Simulation summary

Q: What does DFT-PBE give for LaAgV2O6 (space group P4/mmm)?
A: The unit cell volume is 114.0 Å³, the number of atoms in the cell is 10 and the volume per atom is 11.40 Å³.

Q: What does DFT-PBE give for Ag2KPS4 (space group I-42m, tetragonal)?
A: The unit cell volume is 375.4 Å³ and the number of atoms in the cell is 16.

Q: What does DFT-r2SCAN give for Zr2Hf2MgN5 (space group Cm, monoclinic)?
A: The unit cell volume is 230.1 Å³, the number of formula units Z is 2 and the volume per atom is 11.50 Å³.

Q: What does WC give for Cd5MgSe3Te3 (space group Pm, monoclinic)?
A: The unit cell volume (12 atoms) is 366.5 Å³.